DFT results

compound & symmetry & case & functional & energy in BEEF-vdW above the mixture of its competing phases [meV per atom] \\
\hline
monoclinic Ca2 Co1 Fe2 N3 & C2/c & compare: mixture & BEEF-vdW against the same mixture relaxed again & -8 \\